## Heusler InAu2U
r2SCAN results
distance to the convex hull: 0.0 meV/atom
cohesive energy: 4.15 eV atom⁻¹
DOS(EF): 0.58 per eV per atom
band value of the electronic specific heat coefficient: 5.44 mJ/(mol K²)
ρ: 14.13 g/cc
formation energy with SOC: -0.474 eV atom⁻¹
measured: Sommerfeld coefficient 60 mJ/(mol K²) (MnCu2Al type, low-temperature C/T, lowest T or extrapolated to 0 K)

## Au3La4Ge (Pmm2, No. 25)
r2SCAN results
distance to the convex hull: 32 meV/atom
cohesive energy: 4.62 eV atom⁻¹
DOS(EF): 0.77 per eV per atom
band value of the electronic specific heat coefficient: 14.40 mJ/(mol K²)
ρ: 9.09 g/cc
formation energy with SOC: -0.913 eV atom⁻¹

## Sr3Pd20Si6 (Fm-3m)
r2SCAN results
distance to the convex hull: 0.0 meV/atom
cohesive energy: 4.68 eV atom⁻¹
DOS(EF): 0.35 per eV per atom
band value of the electronic specific heat coefficient: 24.1 mJ/(mol K²)
ρ: 9.03 g/cc

## InCu3Y4 (R-3m, No. 166)
r2SCAN results
distance to the convex hull: 54 meV/atom
cohesive energy: 4.12 eV atom⁻¹
DOS(EF): 0.66 per eV per atom
band value of the electronic specific heat coefficient: 12.48 mJ/(mol K²)
ρ: 6.15 g/cc

## Pd2MgY (Fm-3m, No. 225)
r2SCAN results
distance to the convex hull: 28 meV/atom
cohesive energy: 4.30 eV atom⁻¹
DOS(EF): 0.48 per eV per atom
band value of the electronic specific heat coefficient: 4.52 mJ/(mol K²)
ρ: 7.14 g/cc

## Ru3MgSc4 (P4/mmm, No. 123)
r2SCAN results
distance to the convex hull: 0.0 meV/atom
cohesive energy: 5.10 eV atom⁻¹
DOS(EF): 0.68 per eV per atom
band value of the electronic specific heat coefficient: 12.88 mJ/(mol K²)
ρ: 5.78 g/cc

## AlCuNiCo (F-43m, No. 216)
r2SCAN results
distance to the convex hull: 108 meV/atom
cohesive energy: 4.45 eV atom⁻¹
DOS(EF): 0.39 per eV per atom
band value of the electronic specific heat coefficient: 3.68 mJ/(mol K²)
ρ: 7.53 g/cc

## AgPdMg4 (P4/mmm, No. 123)
r2SCAN results
distance to the convex hull: 22 meV/atom
cohesive energy: 2.63 eV atom⁻¹
DOS(EF): 0.28 per eV per atom
band value of the electronic specific heat coefficient: 3.96 mJ/(mol K²)
ρ: 4.68 g/cc

## CuRhNiHf (Pmmm, No. 47)
r2SCAN results
distance to the convex hull: 8 meV/atom
cohesive energy: 5.64 eV atom⁻¹
DOS(EF): 0.23 per eV per atom
band value of the electronic specific heat coefficient: 2.20 mJ/(mol K²)
ρ: 12.14 g/cc
formation energy with SOC: -0.561 eV atom⁻¹

## Ga4Ag8Sr (I4/mmm, No. 139)
r2SCAN results
distance to the convex hull: 49 meV/atom
cohesive energy: 2.91 eV atom⁻¹
DOS(EF): 0.26 per eV per atom
band value of the electronic specific heat coefficient: 7.9 mJ/(mol K²)
ρ: 8.61 g/cc

## W5Nb11 (Pm-3m, No. 221)
r2SCAN results
distance to the convex hull: 18 meV/atom
cohesive energy: 6.93 eV atom⁻¹
DOS(EF): 1.00 per eV per atom
band value of the electronic specific heat coefficient: 37.6 mJ/(mol K²)
ρ: 11.7 g/cc
formation energy with SOC: -0.009 eV atom⁻¹

## InPtMg5 (P4/mmm, No. 123)
r2SCAN results
distance to the convex hull: 1 meV/atom
cohesive energy: 2.78 eV atom⁻¹
DOS(EF): 0.33 per eV per atom
band value of the electronic specific heat coefficient: 5.53 mJ/(mol K²)
ρ: 4.88 g/cc
formation energy with SOC: -0.398 eV atom⁻¹